{"compound": "B2 Co1 Nb2", "space_group": "P4/mbm", "method": "PBEsol+DMFT at 600 K with a fixed double counting, paramagnetic", "band gap of the paramagnetic state from DMFT [eV]": 0.0, "effective mass enhancement from dynamical mean-field theory": 2.74, "Sommerfeld constant per formula unit calculated within DMFT [mJ/(mol K²)]": 59.7, "largest unscreened (instantaneous) local moment along one axis within DMFT [μ_B]": 1.70, "largest long-time local moment (z component, paramagnetic DMFT) [μ_B]": 1.08}
{"compound": "Ag1 In1 Sn2", "space_group": "P4/mmm", "method": "DFT-r2SCAN", "lowest q = 0 optical phonon frequency ν_opt (minus sign if imaginary) [cm-1]": 24.04}
{"compound": "Fe1 Nb1 V1", "space_group": "Imma", "method": "DFT-r2SCAN", "plasma frequency [eV]": 3.76, "RMS Fermi velocity [×10⁵ m/s]": 3.11, "resistivity–mean free path product (ρλ) [×10⁻¹⁶ Ω m²]": 12.0, "minimum plasma frequency [eV]": 3.64, "Drude plasma energy (maximum over directions) [eV]": 3.94, "ρ_0λ along the best axis [×10⁻¹⁶ Ω m²]": 10.7}
{"compound": "Au1 Cl6 Ge2 Li1", "space_group": "R-3", "method": "DFT-r2SCAN", "optical dielectric constant calculated with r2SCAN": 2.78}
{"compound": "N2 Pt1 Sr2", "space_group": "I4/mmm", "method": "DFT-HSE06", "ε_∞": 7.20, "optical index n": 2.68, "refractive index anisotropy (Δn)": 0.798, "sub-gap reflectivity R": 0.209, "electronic polarisability [Å³ per formula unit]": 15.3}
{"compound": "Pt2 Se3 Tl1", "space_group": "P-3m1", "system": "I_Se defect, under the most favorable growth conditions for the defect", "method": "r2SCAN with HSE06 band edges", "remark": "further charges may be stable", "formation energy with the Fermi level at midgap [eV]": 1.30}
{"compound": "Ag2 Ga3", "space_group": "Fdd2", "method": "DFT-r2SCAN", "reflectivity for light of wavelength 450 nm [%]": 76, "reflectivity for light of wavelength 550 nm [%]": 78, "reflectivity for light of wavelength 633 nm [%]": 77, "reflectivity for light of wavelength 650 nm [%]": 77}
{"compound": "Cl2 I2 K2 Sn1", "space_group": "C2/m", "method": "r2SCAN+rVV10", "closest Sn–Cl contact distance [angstrom]": 2.75, "closest K–Cl contact distance [angstrom]": 3.01, "closest Sn–I contact distance [angstrom]": 3.22}
{"compound": "vacancy-ordered double perovskite Cs2SnCl6", "space_group": "Fm-3m", "method": "DFT-r2SCAN", "E_f [eV atom⁻¹]": -1.8}
{"compound": "Sr4PtCu3", "space_group": "Pmm2", "method": "DFT-r2SCAN", "strontium 4d density of states at the Fermi energy per eV per strontium atom": 0.47, "platinum 5d density of states at the Fermi energy per eV per platinum atom": 0.12, "copper 3d density of states at the Fermi energy per eV per copper atom": 0.056}
{"compound": "CH3Cl", "space_group": "P2_1/c", "system": "external pressure of 4 GPa", "method": "rev-vdW-DF2", "lowest q = 0 optical phonon frequency ν_opt (minus sign if imaginary) [cm-1]": 64.66}
{"compound": "Th3P4-type La3S4", "measured": "superconducting temperature 8.1 K (Th3P4 type)", "method": "isotropic Eliashberg theory in PBEsol", "isotropic Eliashberg T_c [K]": 13.1}
{"compound": "Ce3CuGeS7", "space_group": "P63", "system": "at 600 K", "method": "DFT-r2SCAN", "median mean free path Λ of thermal energy carriers [nm]": 24, "median group velocity v_g of the heat carriers [km/s]": 2.4, "median relaxation time of heat-carrying phonons [ps]": 8.1}
{"compound": "scheelite-type RbReO4", "method": "DFT-HSE06", "calculated band-gap energy [eV]": 5.8}
{"compound": "Nb3Ge on top of α-Ga2O3(11-20)", "method": "DFT-r2SCAN", "interface energy E_int [J/m²]": -2.08}
{"compound": "Ni1 O6 V2", "space_group": "P-31m", "method": "r2SCAN+U", "electron DOS mass m_de [m0]": 14, "electron effective density of states (Nc) at 300 K [cm^-3]": 1.3e+21, "energy offset of the next same-spin conduction band [eV]": 0.00, "effective hole mass [m0]": 3.3, "hole density-of-states effective mass [m0]": 9.5, "300 K effective density of valence-band states N_V [cm^-3]": 7.4e+20}